Computed values

At the r2SCAN+rVV10 level, SF$_{4}$ (space group Fdd2) shows a unit cell volume (40 atoms) of 580.0 Å³.